Computed values

rock-salt strontium sulfide in Fm-3m, chromium replacing strontium (Cr_Sr), optimal growth conditions for forming the defect by r²SCAN+rVV10 with HSE06 band edges => defect formation energy at mid-gap 1.39 eV
ordered Ga0.5Al0.5Sb in R3m, vanadium replacing gallium, optimal growth conditions for forming the defect by r²SCAN+rVV10 with HSE06 band edges => defect formation energy at mid-gap 1.47 eV
Al5As3S3 in Pmm2, Pr on the Al site, site 2g at 0 0.35 0.03, in the growth that favours it most by r²SCAN with HSE06 band edges => defect formation energy at mid-gap 1.47 eV
α-strontium cyanamide, native nitrogen interstitial (N_i), optimal growth conditions for forming the defect by r²SCAN with HSE06 band edges => defect formation energy at mid-gap 4.23 eV